Simulation summary

Calculations on the cesium lithium arsenide Cs2LiAs (Cmcm, orthorhombic) with r²SCAN yield a cell volume V of 602.4 Å³ and a number of atoms in the cell of 16. With HSE06, we obtain for AgSbTe (C2/m, monoclinic) (remark: doubtful: it relaxed to a cell whose proportions differ from the given one's by over 8%) a cell volume V (Z = 4) of 357.9 Å³ and a volume per atom of 29.83 Å³. Calculations on ZrSiTe (zirconium silicon telluride) (P4/nmm, tetragonal) with optB86b-vdW yield a cell volume V of 129.4 Å³ and a number of formula units Z of 2. Calculations on BaAl2Te4 (P4/nbm) with N12 yield a cell volume V (Z = 2) of 483.2 Å³.